DFT results

1. ZrCo2Ga3 (space group P6/mmm): r2SCAN+SOC orbital moment μL of Co for b-axis magnetisation 0.042 μB, orbital moment μL of Co with magnetisation parallel to [210] 0.046 μB
2. TiVMn2 (space group P4/mmm): r2SCAN+SOC μ_orb of Ti (spins ∥ c) -0.011 μB, μ_orb of V (spins ∥ c) -0.022 μB, V orbital magnetic moment (spin quantization axis along a) -0.022 μB
3. Zr2Mn2C3 (space group C2/m): r2SCAN+SOC orbital moment μL of Zr for b-axis magnetisation 0.000 μB
4. ScMn3Ge2 (space group P63/mmc): r2SCAN+SOC Sc orbital magnetic moment (spin quantization axis along a) -0.003 μB
5. Sc4Co2RuSn (space group R-3m): r2SCAN+SOC μ_orb of Co (spins ∥ c) 0.054 μB, Co orbital magnetic moment (spin quantization axis along a) 0.054 μB
6. Mo3Fe3C (space group Fd-3m): r2SCAN+SOC Mo orbital magnetic moment (spin quantization axis along a) -0.003 μB
7. RbK2CoO4 (space group I-42m): r2SCAN+SOC O orbital magnetic moment (spin quantization axis along a) 0.003 μB
8. low-temperature CrI3: r2SCAN+SOC μ_orb of Cr (spins ∥ c) 0.057 μB, Cr orbital magnetic moment (spin quantization axis along a) 0.054 μB
9. NbMnRuRh (space group F-43m): r2SCAN+SOC Mn orbital magnetic moment (spin quantization axis along a) 0.010 μB, Ru orbital magnetic moment (spin quantization axis along a) 0.006 μB, Rh orbital magnetic moment (spin quantization axis along a) 0.024 μB
10. ZrCo6Zn6 (space group Immm): r2SCAN+SOC μ_orb of Zr (spins ∥ c) 0.000 μB, Zr orbital magnetic moment (spin quantization axis along a) -0.002 μB
11. Fe2NiPt4Cu (space group P4mm): r2SCAN+SOC μ_orb of Ni (spins ∥ c) 0.056 μB
12. RhPd6Au (space group P4/mmm): r2SCAN+SOC μ_orb of Au (spins ∥ c) 0.029 μB, Au orbital magnetic moment (spin quantization axis along a) 0.024 μB
13. HfTiMn2 (space group P4/mmm): r2SCAN+SOC μ_orb of Ti (spins ∥ c) -0.001 μB, μ_orb of Mn (spins ∥ c) -0.033 μB, Mn orbital magnetic moment (spin quantization axis along a) -0.017 μB
14. CrMoF6 (space group R-3): r2SCAN+SOC μ_orb of Cr (spins ∥ c) -0.025 μB, μ_orb of Mo (spins ∥ c) -0.072 μB
15. Cr2O5 (space group Pmmn): r2SCAN+SOC Cr orbital magnetic moment (spin quantization axis along a) -0.010 μB, orbital moment μL of Cr for b-axis magnetisation -0.009 μB
16. AlCrTaO6 (space group P42nm): r2SCAN+SOC μ_orb of Cr (spins ∥ c) -0.030 μB, μ_orb of Ta (spins ∥ c) -0.003 μB, Cr orbital magnetic moment (spin quantization axis along a) -0.034 μB, Ta orbital magnetic moment (spin quantization axis along a) -0.002 μB
17. MnIrS3 (space group R-3): r2SCAN+SOC μ_orb of Ir (spins ∥ c) 0.022 μB, μ_orb of S (spins ∥ c) 0.006 μB, Ir orbital magnetic moment (spin quantization axis along a) 0.014 μB, S orbital magnetic moment (spin quantization axis along a) 0.007 μB
18. Cr2NiPd6 (space group Fmmm): r2SCAN+SOC orbital moment μL of Ni for b-axis magnetisation 0.046 μB
19. Tl3Bi2TiTe6 (space group C2/m): r2SCAN+SOC μ_orb of Bi (spins ∥ [0.45 0 1]) -0.014 μB, μ_orb of Ti (spins ∥ [0.45 0 1]) -0.050 μB, μ_orb of Bi (spins ∥ [1 0 −0.12]) -0.004 μB, μ_orb of Ti (spins ∥ [1 0 −0.12]) -0.042 μB
20. Ni2FeAl (space group Fm-3m): r2SCAN+SOC Ni orbital magnetic moment (spin quantization axis along a) 0.032 μB, Fe orbital magnetic moment (spin quantization axis along a) 0.040 μB
21. Fe2RhGa (space group F-43m): r2SCAN+SOC Rh orbital magnetic moment (spin quantization axis along a) 0.019 μB
22. CaCoNiAs2 (space group I-4m2): r2SCAN+SOC μ_orb of Co (spins ∥ c) 0.065 μB, μ_orb of Ni (spins ∥ c) 0.027 μB, Co orbital magnetic moment (spin quantization axis along a) 0.052 μB, Ni orbital magnetic moment (spin quantization axis along a) 0.009 μB
23. CrZrSnO6 (space group P42nm): r2SCAN+SOC μ_orb of Cr (spins ∥ c) -0.031 μB
24. Heusler Ni2MnAl: r2SCAN+SOC Ni orbital magnetic moment (spin quantization axis along a) 0.032 μB, Mn orbital magnetic moment (spin quantization axis along a) 0.011 μB